{"formula": "monoclinic yttrium platinum germanide Y₅Pt₂Ge₅", "sg": "C2/m", "xc": "DFT (r2SCAN)", "real permittivity ε′ at 633 nm": 0.91, "imaginary part of the dielectric function at 633 nm": 16}
{"formula": "tetragonal Sc₄Ni₅Zn intermetallic", "sg": "P4/mmm", "xc": "DFT (r2SCAN)", "real permittivity ε′ at 633 nm": -1.4, "imaginary part of the dielectric function at 633 nm": 9.6}